Calculated properties

ZrTi₄C₄ (space group I4/m); N12; unit-cell volume: 205.5 Å³; number of formula units Z: 2; volume per atom: 11.41 Å³
MoSSe (space group P-3m1); optB88-vdW; unit-cell volume (Z = 2): 118.7 Å³; volume per atom: 19.79 Å³
Mg2GeSiN4 (space group Pc); DFT (LDA); unit-cell volume: 177.1 Å³; number of formula units Z: 2
AlCu₂Mn Heusler alloy; MACE-MPA-0 (machine-learned potential); unit-cell volume (16 atoms): 210.0 Å³
Al₃Zn₅Ag₃ (space group P3m1); DFT-r2SCAN; unit-cell volume (11 atoms): 170.8 Å³
PtLi₂Sr (space group Cmcm); SOGGA; unit-cell volume (Z = 4): 349.0 Å³
AgPdIn2Bi2 (space group F222); PET-MAD-S 1.6 (machine-learned potential); unit-cell volume: 571.5 Å³; number of atoms in the cell: 24; volume per atom: 23.81 Å³
AuSn2SiAs3 (space group R3m); r²SCAN+rVV10; unit-cell volume (hexagonal axes, 21 atoms): 543.1 Å³
Ta3MoCo3Al (space group P-6m2); EAM (force field) (remark: doubtful: it relaxed to a cell whose proportions differ from the given one's by over 8%); unit-cell volume (Z = 1): 118.1 Å³
HgRbAs (space group Cmcm); DFT-r2SCAN; unit-cell volume (12 atoms): 428.6 Å³
ZnCdCuO₃ (space group P-3m1); DFT-PBEsol; unit-cell volume (Z = 2): 126.7 Å³
InSiAsO₆ (space group P312); DFT-r2SCAN; unit-cell volume (9 atoms): 89.64 Å³; volume per atom: 9.960 Å³
HgMgSeTe (space group R3m); DFT-PBEsol; unit-cell volume (hexagonal axes): 365.0 Å³; number of formula units Z: 3
Ruddlesden-Popper Sr2SnO4 (space group I4/mmm); DFT-PBE; unit-cell volume: 219.5 Å³; number of atoms in the cell: 14; volume per atom: 15.68 Å³
cubic perovskite SRO; DFT-r2SCAN; unit-cell volume: 61.10 Å³; number of atoms in the cell: 5
MoPt2-type Pt₂V; BEEF-vdW; unit-cell volume: 89.40 Å³; number of formula units Z: 2; volume per atom: 14.90 Å³